HSE06 + spin-orbit coupling run on BN [P63/mmc], electrons finished: highest power factor over relaxation time (300 K) = 17 ×10¹⁰ W/(m K² s), highest power factor over relaxation time (600 K) = 50 ×10¹⁰ W/(m K² s), highest power factor over relaxation time (900 K) = 91 ×10¹⁰ W/(m K² s)
r2SCAN+rVV10 run on Eu2Te5 [Cmcm] finished: barrier to sliding = 3.27 meV/Å², barrier to sliding, at the harder gap if there are two = 3.27 meV/Å²
r2SCAN+rVV10 run on Mg8SbP3N12 [No. 8] finished: formation energy = -0.99 eV/atom
DFT (r2SCAN) run on BaPd12Si6 [No. 166] finished: states at the Fermi level per eV per atom of its element (Ba 5d) = 0.96, states at the Fermi level per eV per atom of its element (Pd 4d) = 0.27, states at the Fermi level per eV per atom of its element (Si 3p) = 0.54
PBEsol+DMFT run on Y4Ru2Ag, (0001)-oriented slab, thickness ≈ 8 Å, indices referred to the ordered cell finished: largest lasting moment of a d shell in the paramagnet = 0.056 μB, largest instantaneous moment of a d shell = 1.454 μB, mass enhancement of the quasiparticles = 1.038
DFT (r2SCAN) run on TiMnGe [No. 189], neutral vacant Ge site, 1a site (0, 0, 0), Ge-rich conditions finished: formation energy = 1.98 eV
PET-OMat-S (machine-learned potential) run on Fe2Rh5Pt [I4/mmm], +3% biaxial strain in the (001) plane, other dimensions held finished: energy relative to the unstrained cell = 39.05 meV/atom, mean in-plane stress, positive in tension = 13.91 GPa
DFT (PBEsol) run on ordered InAs0.5Sb0.5 [No. 160] finished: formation energy = -0.11 eV/atom
DFT (r2SCAN) run on MgB2C2(110) surface [No. 58], B-terminated, with C and B beneath, from the bulk band edges finished: surface ionization energy = 3.77 eV
r2SCAN shifted to the HSE06 gap run on YVNi2Sn2 [No. 31] finished: refractive index at long wavelengths = 4.97, electronic permittivity = 24.7, refractive index at 589 nm = 3.87, birefringence at long wavelengths = 0.041, birefringence at 589 nm = 0.143, onset of direct absorption at 1 per μm = 0.91 eV
r2SCAN + spin-orbit coupling run on Bi6WO12 [No. 148], p-type conduction finished: highest power factor over relaxation time (300 K) = 8.3 ×10¹⁰ W/(m K² s), highest power factor over relaxation time (600 K) = 20 ×10¹⁰ W/(m K² s), highest power factor over relaxation time (900 K) = 26 ×10¹⁰ W/(m K² s)
r2SCAN with HSE06 band edges run on ordered ZnSe0.8S0.2 [No. 160], Tm incorporated on the Zn sublattice, 3a position with (x, y, z) = (0, 0, 0) (remark: 4f levels left out) finished: transition level above valence band (+1/0) = 2.43 eV, transition level below conduction band (+1/0) = 0.02 eV
r2SCAN+U run on TiO [No. 189], neutral vacant Ti site, under Ti-rich growth conditions, lattice site 2d (1/3, 2/3, 0.5) finished: unrelaxed formation energy = 2.14 eV, change of net moment = 2.3 μB
OFR2 run on Ba2Pt2Al [No. 166] finished: density of states within about 0.2 eV of the Fermi level = 0.703 states/eV per atom
DFT (r2SCAN) run on Ni3Sb2 [Ibam], 121Sb Mössbauer spectrum finished: isomer shift against InSb (Sb) = 0.51 mm/s, quadrupole coupling (Sb) = -4.06 mm/s, field gradient Vzz (Sb) = 9.25 ×10²¹ V/m², field gradient's asymmetry (Sb) = 0.16
DFT (r2SCAN) run on Ca4AsPO [No. 107] finished: nearest neighbours (Ca–O) = 2.26 Å, nearest neighbours (Ca–P) = 2.88 Å, nearest neighbours (Ca–As) = 2.94 Å
DFT (r2SCAN) run on Sr3CuPtO6 [C2/c], (001) surface, ending in Sr over O, from the bulk band edges finished: surface electron affinity = 2.30 eV
DFT (r2SCAN) run on CaZrIr [No. 129] finished: width of hyperbolic range = 0.00 eV, mean interband ε2 from 800 to 2500 nm = 18
DFT (r2SCAN) run on ordered Rb0.5K1.5CdH4 [No. 164] finished: energy above hull = 53 meV/atom, cohesive energy = 1.91 eV/atom, density = 2.47 g/cm³
r2SCANh run on CaPd2Si2 [No. 139] finished: net magnetic moment = 0.00 μB/atom
perturbation theory (r2SCAN) run on HfH2S [No. 160] finished: electronic permittivity, as AMSET was given it = 14.3
DFT (r2SCAN) run on Ba2Mg5Si3 [No. 99] finished: volume = 25.5 Å³/atom
DFT (r2SCAN) run on VWO4 [No. 60] finished: bulk modulus = 237 GPa
r2SCAN+rVV10 run on La2AuGaTe5 [No. 36] finished: electron mass (along a) = 0.15 m_e, electron mass (along b) = 0.19 m_e, electron mass (along c) = 0.40 m_e
hybrid DFT (HSE06) run on Cs3FCl2 [No. 164] finished: formation energy = -2.26 eV/atom
DFT (r2SCAN) run on Cr2Ni9Ga [P4/mmm] finished: unscreened plasma energy of free electrons = 3.01 eV, least unscreened plasma energy over polarisations = 2.41 eV, lowest plasmon = 12.62 eV, plasmonic quality −ε1/ε2 at 633 nm = 0.41, sunlight absorbed by an opaque piece = 32 %, daylight through a 10 nm film = 14 %
r2SCAN + spin-orbit coupling run on Hf3Mn3Ge2Si [No. 189] finished: magnetic anisotropy constant = -2.97 MJ/m³, magnetic anisotropy energy = -0.90 meV per magnetic atom, spin magnetisation = 0.65 T
r2SCAN, corrected for spin-orbit coupling run on Ir2S3 [Pbcn] finished: formation energy = -0.50 eV/atom; vs lab value: formation enthalpy -234 kJ/mol
r2SCAN+rVV10 run on I41/amd ZrSiO4(100) on C2/c Y2SiO5(10-1) finished: work of separation = 1.71 J/m², shortest distance across = 2.14 Å, interface dipole = 1.49 eV
hybrid DFT (HSE06) run on diamond cubic Si [Fd-3m], As on Si's site next to Ge on Si's site finished: net spin moment (charge +1) = 0 μB
hybrid DFT (HSE06) run on KH2PO3S [No. 8] finished: electronic permittivity = 2.58, refractive index = 1.61, birefringence = 0.087, reflectance below the gap = 0.054, electronic polarisability = 9.43 Å³ per formula unit
hybrid DFT (HSE06) run on K2MoO3(SeO3) [No. 14] finished: calculated band gap = 4.78 eV